When trigonal BaLaIr intermetallic in #156 is calculated with SOGGA, the unit cell volume (3 atoms) is 107.6 Å³.

We ran r2SCAN+rVV10 on rhombohedral MgAl4O7 (magnesium aluminum oxide) in #148 and found that its volume of the unit cell (hexagonal axes, Z = 3) is 473.4 Å³ and its volume per atom is 13.15 Å³.